Computed values

orthorhombic CsGeI3 (Pmn21, #31) by r²SCAN+rVV10 → cell volume 420.8 Å³, number of formula units Z 2
orthorhombic Cd2HgSTe2 (Imm2, #44) by LDA → volume of the conventional unit cell (12 atoms) 360.6 Å³
Pt2CuGa (Pmmm) by MACE-MPA-0 (machine-learned potential) → volume of the unit cell (Z = 1) 57.11 Å³, volume per atom 14.28 Å³
orthorhombic Li3CoN2 (Immm, #71) by r2SCAN → unit cell volume 108.6 Å³, number of atoms in the cell 12
tetragonal Ba3CaLaFe5O13 (P4/mmm, #123) by r²SCAN+U → unit cell volume 610.9 Å³, number of atoms in the cell 46
orthorhombic Hf2PtNi (Amm2, #38) by r2SCAN → cell volume (8 atoms) 139.6 Å³
monoclinic PbZnS2 (Cm, #8) by rev-vdW-DF2 → volume of the conventional unit cell (Z = 2) 197.4 Å³
tetragonal Mn2IrGe (P4/mmm, #123) by PBEsol → unit cell volume 51.43 Å³, number of formula units Z 1
triclinic Zn7Be8IrS16 (P1, #1) by r2SCAN → unit cell volume (Z = 1) 545.6 Å³
KBaSb (P63/mmc) by LDA → cell volume 216.0 Å³, number of atoms in the cell 6
orthorhombic In2TeO6 (Pnnm, #58) by r2SCAN → unit cell volume (18 atoms) 240.3 Å³
YNb3O6 (Immm) by r2SCAN → unit cell volume 492.4 Å³, number of atoms in the cell 40
tetragonal ZnCdTe2 (P-4m2, #115) by LDA → volume of the unit cell (4 atoms) 121.3 Å³
rhombohedral Rb2Mn3SnF12 (R-3m, #166) by PBE+U → unit cell volume (hexagonal axes, 54 atoms) 1010 Å³
2H-LiTaS2 by r2SCAN → volume of the conventional unit cell 126.1 Å³, number of atoms in the cell 8
ceria (CeO2) (Fm-3m, #225) by PBEsol+D3(BJ) → volume of the conventional unit cell 155.3 Å³, number of atoms in the cell 12
MoMnIrGe (Imm2) by MACE-MPA-0 (machine-learned potential) → conventional cell volume 113.7 Å³, number of atoms in the cell 8
Hf2ZrSiO8 (Pmm2) by PBE → unit cell volume (12 atoms) 130.5 Å³
orthorhombic Zr3BeB5 (Amm2, #38) by r2SCAN → unit-cell volume (Z = 2) 193.1 Å³
monoclinic Zr3CoGa3 (C2/m, #12) by r2SCAN → unit cell volume (Z = 4) 500.9 Å³, volume per atom 17.89 Å³
Bi2Cu8S9 (R-3m) by r2SCAN → unit cell volume (hexagonal axes) 1077 Å³, number of atoms in the cell 57
trigonal Al2Si2P3Br3 (P31m, #157) by rev-vdW-DF2 → cell volume 265.9 Å³, number of atoms in the cell 10
Li4Mg2PbSn (R-3m) by MACE-MPA-0 (machine-learned potential) → cell volume V (hexagonal axes) 461.2 Å³, number of formula units Z 3
PtNiGeSi (Pmc21) by MACE-MPA-0 (machine-learned potential) → volume of the unit cell (8 atoms) 115.9 Å³, volume per atom 14.48 Å³